KAg2SbS3 [P-1] | BLYP | cell volume: 796.9 Å³ | number of atoms in the cell: 28
cubic intermetallic Pt3Al [Pm-3m] | MEAM (force field) | cell volume: 57.94 Å³ | number of atoms in the cell: 4 | volume per atom: 14.48 Å³
tetragonal Ag1 In2 S2 Sb1 [I-4m2] | r2SCAN meta-GGA | cell volume: 335.5 Å³ | number of atoms in the cell: 12 | volume per atom: 27.95 Å³
monoclinic Ag2 Al2 S1 Se3 [C2] | r2SCAN meta-GGA | cell volume: 378.8 Å³ | number of formula units Z: 2
ferroelectric orthorhombic hafnia | DFT-LDA | cell volume: 127.7 Å³ | number of atoms in the cell: 12
orthorhombic strontium palladium silicide SrPdSi2 [Cmcm] | DFT (PBEsol) | cell volume (Z = 4): 313.4 Å³ | volume per atom: 19.59 Å³
BaMg2Ge2 [I4/mmm] | r2SCAN meta-GGA | cell volume: 247.2 Å³ | number of formula units Z: 2
monoclinic Ge1 Si1 [C2/c] | DFT (PBEsol) | cell volume: 343.0 Å³ | number of formula units Z: 8
orthorhombic copper zinc telluride CuZnTe2 [Pmc21] | DFT (PBE) | cell volume: 219.7 Å³ | number of atoms in the cell: 8
trigonal chromium manganese antimonide CrMnSb2 [P-3m1] | r2SCAN meta-GGA | cell volume: 86.68 Å³ | number of formula units Z: 1 | volume per atom: 21.67 Å³
tetragonal Ge2 Si1 Sn1 [P-4m2] | MACE-MPA-0 (machine-learned potential) | cell volume (4 atoms): 99.96 Å³
Pd6Ge2Si [P-62m] | DFT (PBE) | cell volume: 135.5 Å³ | number of formula units Z: 1
rhombohedral intermetallic Ti2Ru4PtAl3 [R3m] | DFT (PBE) | cell volume (hexagonal axes): 423.3 Å³ | number of atoms in the cell: 30
ZnO [P63mc] | SevenNet-l3i5+D3(BJ) (machine-learned potential) | cell volume (Z = 4): 97.14 Å³
tetragonal lanthanum titanium palladium antimonide La2TiPd4Sb3 [P-4m2] | r2SCAN meta-GGA | cell volume: 221.5 Å³ | number of atoms in the cell: 10
NaLiZnPbSe4 [Pc] | PET-OMat-S (machine-learned potential) | cell volume (Z = 2): 460.6 Å³ | volume per atom: 28.78 Å³